DFT results

Within r2SCAN meta-GGA, BaAgO2 (barium silver oxide) (space group P4/mmm) is found to have a mass per unit volume of 6.87 g cm⁻³, a signed distance to the hull of all other phases (positive above) of -16 meV per atom, a cohesive energy Ec of 4.27 eV atom⁻¹ and a total density of states (TDOS) at EF of 0.15 per eV per atom. Within r2SCAN meta-GGA, LiTeO3 (space group R3) is found to have a mass per unit volume of 5.29 g cm⁻³, a signed distance to the hull of all other phases (positive above) of 89 meV per atom and a cohesive energy Ec of 3.88 eV atom⁻¹. Within DFT (PBE), CeNbCo7 (space group R-3m) is found to have a mass per unit volume of 8.95 g cm⁻³, a signed distance to the hull of all other phases (positive above) of 41 meV per atom, a cohesive energy Ec of 5.29 eV atom⁻¹ and a total density of states (TDOS) at EF of 1.53 per eV per atom. Within r2SCAN+rVV10, CsBaCl3 (space group P4/mbm) is found to have a mass per unit volume of 3.20 g cm⁻³, a signed distance to the hull of all other phases (positive above) of 86 meV per atom and a cohesive energy Ec of 4.06 eV atom⁻¹.